Computed values

We ran r²SCAN on Zr2AlSi2 (zirconium aluminum silicide) (space group Immm) and found that its volumetric mass density is 5.14 g/cm³, its E_coh is 5.65 eV atom⁻¹ and its N(EF) is 0.407 per eV per atom.

We ran optB88-vdW on KRhGe (potassium rhodium germanide) (space group P4/nmm) and found that its volumetric mass density is 5.00 g/cm³ and its N(EF) is 0.14 per eV per atom.

We ran r²SCAN on the Ti-Fe-Zn compound Ti3Fe4Zn (space group Im-3m) and found that its volumetric mass density is 6.69 g/cm³, its energy relative to the most stable decomposition products is 104 meV atom⁻¹, its E_coh is 4.40 eV atom⁻¹ and its N(EF) is 0.56 per eV per atom.

When Ba4GeSiO4 (space group Pmn21) is calculated with r²SCAN, the volumetric mass density is 5.20 g/cm³, the energy relative to the most stable decomposition products is 35 meV atom⁻¹ and the E_coh is 5.25 eV atom⁻¹.

When Sr3Ga2TiO8 (strontium gallium titanium oxide) (space group P21) is calculated with r²SCAN, the volumetric mass density is 5.36 g/cm³, the energy relative to the most stable decomposition products is 18 meV atom⁻¹ and the E_coh is 5.64 eV atom⁻¹.

We ran r²SCAN on Al2SnAs2Se (space group R3m) and found that its volumetric mass density is 4.51 g/cm³, its energy relative to the most stable decomposition products is 92 meV atom⁻¹ and its E_coh is 3.61 eV atom⁻¹.

We ran r²SCAN+rVV10 on Tl3In5Se8 (thallium indium selenide) (space group P422) and found that its volumetric mass density is 6.81 g/cm³, its energy relative to the most stable decomposition products is 25 meV atom⁻¹ and its E_coh is 3.26 eV atom⁻¹.

We ran r²SCAN on KSeO2F (space group Pc) and found that its volumetric mass density is 3.21 g/cm³, its energy relative to the most stable decomposition products is 25 meV atom⁻¹ and its E_coh is 3.62 eV atom⁻¹.

We ran PBE on CsSb2F7 (space group C2/c) and found that its volumetric mass density is 4.14 g/cm³, its energy relative to the most stable decomposition products is -7 meV atom⁻¹ and its E_coh is 3.90 eV atom⁻¹.

When Li3Sc2Mg2B2 (space group P-6m2) is calculated with r²SCAN, the volumetric mass density is 1.83 g/cm³, the energy relative to the most stable decomposition products is 22 meV atom⁻¹, the E_coh is 3.48 eV atom⁻¹ and the N(EF) is 0.54 per eV per atom.

When iridium monoboride (IrB) (space group P63/mmc) is calculated with PBE, the volumetric mass density is 15.96 g/cm³, the E_coh is 6.99 eV atom⁻¹ and the N(EF) is 0.14 per eV per atom.

We ran r²SCAN+U on Ra2CrVO6 (radium chromium vanadium oxide) (space group Fm-3m) and found that its volumetric mass density is 8.42 g/cm³.

When Ta4GeAs3 (space group P-6m2) is calculated with r²SCAN, the volumetric mass density is 12.20 g/cm³, the energy relative to the most stable decomposition products is 100 meV atom⁻¹, the E_coh is 6.00 eV atom⁻¹ and the N(EF) is 0.49 per eV per atom.

We ran r²SCAN on Cu2PdWTe4 (copper palladium tungsten telluride) (space group P-42m) and found that its volumetric mass density is 7.30 g/cm³, its energy relative to the most stable decomposition products is 8 meV atom⁻¹ and its E_coh is 3.78 eV atom⁻¹.

Experiment gives BaSnS2 (P21/c) a density of 4.6298 g/cm³ (monoclinic, X-ray density). When BaSnS2 (space group P21/c) is calculated with r²SCAN+rVV10, the volumetric mass density is 4.74 g/cm³, the energy relative to the most stable decomposition products is 37 meV atom⁻¹ and the E_coh is 4.45 eV atom⁻¹.

We ran r²SCAN on NiSi3P3 (space group Imm2) and found that its volumetric mass density is 3.18 g/cm³, its energy relative to the most stable decomposition products is 39 meV atom⁻¹, its E_coh is 4.37 eV atom⁻¹ and its N(EF) is 0.22 per eV per atom.

We ran r²SCAN+D4 on ScGe2F7 (space group Immm) and found that its volumetric mass density is 3.43 g/cm³ and its energy relative to the most stable decomposition products is 65 meV atom⁻¹.

When La3Ir9Pb2B4 (lanthanum iridium lead boride) (space group C2/m) (non-spin-polarized) is calculated with r²SCAN, the volumetric mass density is 14.60 g/cm³, the E_coh is 6.51 eV atom⁻¹ and the N(EF) is 0.32 per eV per atom.

We ran r²SCAN on BaCu2O3 (barium copper oxide) (space group I41/amd) and found that its volumetric mass density is 6.02 g/cm³, its energy relative to the most stable decomposition products is 37 meV atom⁻¹ and its E_coh is 4.52 eV atom⁻¹.

When Sc2As (scandium arsenide) (space group P4/nmm) is calculated with PBE, the volumetric mass density is 4.56 g/cm³, the energy relative to the most stable decomposition products is 12 meV atom⁻¹, the E_coh is 4.72 eV atom⁻¹ and the N(EF) is 0.80 per eV per atom.

When VMnOsGe (vanadium manganese osmium germanide) (space group F-43m) is calculated with r²SCAN, the volumetric mass density is 12.04 g/cm³, the energy relative to the most stable decomposition products is 95 meV atom⁻¹, the E_coh is 5.13 eV atom⁻¹ and the N(EF) is 0.18 per eV per atom.

When Ca4TiN4 (calcium titanium nitride) (space group P-1) is calculated with r²SCAN, the volumetric mass density is 3.11 g/cm³, the energy relative to the most stable decomposition products is -51 meV atom⁻¹ and the E_coh is 4.93 eV atom⁻¹.

We ran r²SCAN+rVV10 on bismuth orthoborate (BiBO3) (space group R-3c) and found that its volumetric mass density is 6.88 g/cm³ and its E_coh is 5.46 eV atom⁻¹.

Experimentally, Si2ON2 (sinoite, Cmc21) has a density of 2.84 g/cm³. When Si2ON2 (space group Imm2) is calculated with r²SCAN+rVV10, the volumetric mass density is 2.82 g/cm³.